Task: estimate the r²SCAN+U result for V3O4F2 (C2/m).
Answer: unit cell volume 384.8 Å³ and number of atoms in the cell 36

Q: What does GGA-PBEsol give for PtAu4 (I4/m)?
A: The unit cell volume is 165.6 Å³ and the number of atoms in the cell is 10.

Task: estimate the PET-OMat-S (machine-learned potential) result for MoFeGa2Ge2 (P-4m2).
Answer: unit cell volume 96.51 Å³ and number of formula units Z 1

Q: What does PET-OMat-S+D3(BJ) (machine-learned potential) give for ordered ZrS0.2Se1.8 (P3m1)?
A: The unit cell volume is 361.7 Å³, the number of atoms in the cell is 15 and the volume per atom is 24.12 Å³.

Task: estimate the r²SCAN+U result for Cs3NiO2(O2) (P-1).
Answer: unit cell volume 360.3 Å³ and number of atoms in the cell 16

Q: What does r2SCAN meta-GGA give for Fe3Pd12Zn (P4/mmm)?
A: The unit cell volume is 230.6 Å³ and the number of formula units Z is 1.

Q: What does r2SCAN meta-GGA give for W3MoAl4B4 (Amm2)?
A: The unit cell volume is 277.0 Å³ and the number of formula units Z is 2.

Q: What does PET-OMat-S (machine-learned potential) give for Ni3Pd (P63/mmc)?
A: The unit cell volume is 96.19 Å³, the number of atoms in the cell is 8 and the volume per atom is 12.02 Å³.